Calculations on BaBiBO4 in P21/m (at 600 K) with DFT (r2SCAN) yield a κL,a of 0.75 W/(m K), a lattice thermal conductivity along [010] of 1.9 W/(m K) and a LTC along the c-axis of 1.3 W/(m K). With DFT (r2SCAN), we obtain for Ca and Hf on each other's sites in Ca2HfO4 in Pbam (charge: 0) a formation energy of a close antisite pair of 1.33 eV. Calculations on Y2Fe3RuGe4 in C222, #21 with DFT (r2SCAN) yield an electronic DOS in a window of about ±0.2 eV centered on the Fermi energy of 0.656 states/eV per atom, a spin polarisation near the Fermi level of -33.10 % and a largest on-site spin moment of 2.159 μ_B. With DFT (r2SCAN), we obtain for Cu5Te6 in C2/m, #12 a nearest-neighbour Cu–Te distance of 2.58 Å. Calculations on Zr4CuC2 in Cmcm, #63 with DFT (r2SCAN) yield an absorptive part of the interband relative permittivity at 0.5 eV of 57, an absorptive part of the interband relative permittivity at 0.75 eV of 38, an absorptive part of the interband relative permittivity at 1 eV of 31, an absorptive part of the interband relative permittivity at 1.25 eV of 25, an absorptive part of the interband relative permittivity at 1.5 eV of 20 and an absorptive part of the interband relative permittivity at 2 eV of 11. With r²SCAN+rVV10, we obtain for P4/nmm LaCuOSe(100) on P-421m BaTe3(100) a work of separation (WoS) of 0.51 J/m^2, a shortest film–substrate distance of 2.66 Å and a potential step due to the interface dipole of -0.78 eV. With sX-LDA, we obtain for the (11-20) facet of RbScGeBr6 in P312, #149 (3.5 Å film) a surface ionization potential (IP) of 6.85 eV. Calculations on interstitial Hf in Hf3GeO8 in P-43m with r²SCAN with HSE06 band edges yield a (4+/3+) defect level above the top of the valence band of 3.07 eV, a (4+/3+) defect level below the bottom of the conduction band of 3.04 eV, a (3+/2+) defect level above the top of the valence band of 3.43 eV and a (3+/2+) defect level below the bottom of the conduction band of 2.67 eV. Calculations on Y2C electride in R-3m (at 300 K) with r²SCAN+rVV10 yield a 100 × F_cubic/F_harmonic at classical thermal displacements of 17, a percentage contribution of four-phonon processes to the scattering of heat-carrying phonons of 4 and a tunnelling contribution as a percentage of thermal conductivity of 0.00. Calculations on Zr on Sc's site in Sc2GeSe4 in Fd-3m with r²SCAN+rVV10 with HSE06 band edges (remark: further charges may be stable) yield a (1+/1-) defect level above the top of the valence band of 1.00 eV and a (1+/1-) defect level below the bottom of the conduction band of 0.24 eV. Calculations on K3La2CeSe6 in C2/m, #12 with r²SCAN+rVV10 yield an electric field gradient Vzz at La of 4.14 ×10²¹ V/m², an EFG asymmetry (La) of 0.00, a La quadrupolar coupling constant CQ (absolute value) of 20.6 MHz and a highest La NQR frequency of 4.42 MHz. With r²SCAN with HSE06 band edges, we obtain for La on Ca's site in CaGeO3 in P-1 (site 2i at 0.24 0.27 0.49, in the growth that favours it most) (remark: further charges may be stable) a defect formation energy ΔHD,q (q = +1, EF = EV) of -3.46 eV. With r²SCAN+rVV10, we obtain for BaAg2GeSe3S in P1, #1 a cell volume per atom of 25.6 A^3/atom. Calculations on RbGdMnO3 in Cmcm, #63 with r²SCAN+U yield a convex hull distance ΔE_hull of 108 meV/atom and a volumetric mass density of 5.17 g/cm^3. With DFT (r2SCAN), we obtain for BaGe2O2N2 in Pbcn a Ge quadrupolar coupling constant CQ (absolute value) of 25.0 MHz, a highest Ge NQR frequency of 4.13 MHz, an electric field gradient Vzz at O of 8.07 ×10²¹ V/m², an EFG asymmetry (O) of 0.15, an O quadrupolar coupling constant CQ (absolute value) of 4.99 MHz and a highest O NQR frequency of 1.49 MHz. Calculations on conduction electrons in CeHf3O8 in P-1, #2 with r²SCAN+SOC (remark: The electrons are so heavy that they may hop rather than move in bands, which the calculation assumes) yield a (S²σ/τ)_max at T = 300 K of 0.26 ×10¹⁰ W/(m K² s), a (S²σ/τ)_max at T = 600 K of 0.19 ×10¹⁰ W/(m K² s) and a (S²σ/τ)_max at T = 900 K of 0.19 ×10¹⁰ W/(m K² s). Calculations on Bi2Ge3Te6 in R-3m, #166 with r²SCAN+rVV10 shifted to the HSE06 gap yield a RI at 589 nm (polarization ⊥ c) of 5.47 and a RI at 589 nm (along c) of 5.83. With r²SCAN+rVV10, we obtain for Hg3HfSe2Cl6 in P-3m1, #164 an electron effective mass for density of states calculations of 2.1 m0, a Nc at 300 K of 7.5e+19 per cm³, an energy offset of the second conduction band from the first of 0.41 eV, an effective hole mass of 1.7 m0, a density-of-states mass md* for holes of 3.6 m0 and an effective density of states in the valence band at 300 K of 1.7e+20 per cm³. With DFT (r2SCAN), we obtain for TiNiRhPt in Pmmm, #47 a bare Drude plasma energy of 3.99 eV, a minimum unscreened plasma energy over polarizations of 3.42 eV, an energy of the lowest plasmon mode of 22.36 eV, a fraction of incident sunlight absorbed by an opaque specimen of 38 %, a visible light transmission (VLT) through a 10 nm film of 7 % and a spectral width of the hyperbolic regime of 0.00 eV. With r²SCAN+rVV10, we obtain for bismuth hafnium tantalum oxide glass (Hf/(Bi+Hf+Ta) = 0.24, Ta/(Bi+Hf+Ta) = 0.18) (remark: a learned potential made the glass) a specific mass of 8.69 g/cm^3. Calculations on L12 FePd3 in Pm-3m, #221 with DFT (r2SCAN) yield a DOS(EF) of 0.46 per eV per atom. With r²SCAN+rVV10 with HSE06 band edges, we obtain for a Nb2CS2 contact to PtSe2 monolayer (remark: this method failed a lab check: a barrier's change between two contacts, against spectra) an n-type Schottky barrier height of 1.34 eV and a p-type Schottky barrier height of 0.406 eV. With DFT (r2SCAN), we obtain for iodine incorporated on the sulfur sublattice (IS) in Cu3AsS4 in I-42m, #121 (1 in 16) an electronic DOS in a window of about ±0.4 eV centered on the Fermi energy of 0.299 states/eV per atom. With DFT (LDA), we obtain for Y3C in Immm an electronic DOS in a window of about ±0.2 eV centered on the Fermi energy of 1.308 states/eV per atom and an average Fermi velocity of 2.241 10⁵ m/s. With DFT (r2SCAN), we obtain for MgHf in Pmmn, #59 a number of 5d electrons per hafnium atom in filled states of 3.3 and an EF-referenced center of mass of the occupied Hf 5d partial DOS of -1.61 eV. With DFT (r2SCAN), we obtain for copper aluminum telluride in P-3m1, #164 a ΔHf of -0.31 eV per atom. Calculations on La4Pd12Zn in Im-3m, #229 with DFT (r2SCAN) yield a DOS(EF) of 0.14 per eV per atom. With DFT (r2SCAN), we obtain for Ba2CuSbO6 in I4/mmm, #139 a Cu quadrupolar coupling constant CQ (absolute value) of 94.9 MHz, a highest Cu NQR frequency of 47.5 MHz, an electric field gradient Vzz at Sb of -21.7 ×10²¹ V/m², an EFG asymmetry (Sb) of 0.00, a Sb quadrupolar coupling constant CQ (absolute value) of 285 MHz and a highest Sb NQR frequency of 85.5 MHz. Calculations on free holes in triclinic calcium arsenate fluoride apatite with HSE06+SOC (remark: The holes are so heavy that they may hop rather than move in bands, which the calculation assumes) yield a Seebeck coefficient at 300 K and a carrier concentration of 1e+18 cm⁻³ of 759 μV K⁻¹, a Seebeck coefficient at 300 K and a carrier concentration of 1e+19 cm⁻³ of 561 μV K⁻¹, a Seebeck coefficient at 300 K and a carrier concentration of 1e+20 cm⁻³ of 364 μV K⁻¹ and a Seebeck coefficient at 300 K and a carrier concentration of 1e+21 cm⁻³ of 179 μV K⁻¹. With hybrid DFT (HSE06), we obtain for ordered Mg0.4Cd0.3Hg0.3S0.2Se0.8 in Pm, #6 (remark: doubtful: it includes the strain energy of another functional's geometry) a ΔE_mix vs. R3m Mg2Cd3SSe4 and R3m Mg2Hg3SSe4 of 0.577 meV/atom. With HSE06+SOC, we obtain for free holes in Ga4TiO8 in C2/m, #12 (remark: The holes are so heavy that they may hop rather than move in bands, which the calculation assumes) a Seebeck coefficient at 900 K and a carrier concentration of 1e+18 cm⁻³ of 872 μV K⁻¹, a Seebeck coefficient at 900 K and a carrier concentration of 1e+19 cm⁻³ of 674 μV K⁻¹, a Seebeck coefficient at 900 K and a carrier concentration of 1e+20 cm⁻³ of 476 μV K⁻¹ and a Seebeck coefficient at 900 K and a carrier concentration of 1e+21 cm⁻³ of 281 μV K⁻¹. With r²SCAN+rVV10, we obtain for BaRuP in P4/nmm a monolayer thickness between outermost atomic centers of 5.54 Å, a relaxation strain of the exfoliated layer of 0.2 %, a d_interlayer (bulk) of 9.89 Å and a distance of closest approach between atoms of different layers of 5.09 Å.